Computed values

Within DFT (r2SCAN), Cu3NiCr8S16 (R3m) is found to have a hull distance of 2 meV/atom, a crystal binding energy relative to isolated atoms of 4.16 eV atom⁻¹, a N(EF) of 0.36 per eV per atom, a γ_bare of 24.1 mJ/(mol K²) and a volumetric mass density of 4.12 g/cc.
Rh5CuIn6 (P2/m) was studied in DFT (r2SCAN), where its hull distance equals 58 meV/atom, its crystal binding energy relative to isolated atoms equals 4.20 eV atom⁻¹, its N(EF) equals 0.40 per eV per atom, its γ_bare equals 11.4 mJ/(mol K²) and its volumetric mass density equals 10.63 g/cc.